Within r²SCAN, Cr2B (I4/mcm) is found to have an a of 5.109 angstrom, a lattice constant c of 4.244 angstrom, a density of 6.883 g/cm^3, a mean nearest-neighbour distance of 2.161 angstrom and a mean Cr–neighbor distance (15 nearest neighbors) of 2.511 angstrom. Experimentally, Cr2B (I4/mcm) has a = 5.18, c = 4.32 Å (CuAl2 type) and a density of 6.53 g/cm³ (tetragonal).